Simulation summary

crystal, symmetry, theory, remark, result
orthorhombic AuVNb6, "Cmmm, No. 65", r²SCAN, -, bulk modulus B 177 GPa
cubic BiNiTm, "F-43m, No. 216", HSE, 4f levels left out, calculated min. direct gap 0.97 eV; calculated band gap in the presence of spin-orbit coupling 0.21 eV; calculated lowest direct energy gap with spin–orbit effects 0.95 eV
tetragonal BiGa2Ba5, "I4/mcm, No. 140", r²SCAN, -, bulk modulus B 22 GPa
AgAuO2, P21/c, r²SCAN, -, Pugh's ratio B/G 3.75; longitudinal elastic wave velocity (v_l) 3.33 km s⁻¹; transverse sound velocity 1.48 km s⁻¹; mean sound velocity v_m 1.66 km s⁻¹; T_Debye 203 K; minimum lattice thermal conductivity 0.59 W m⁻¹ K⁻¹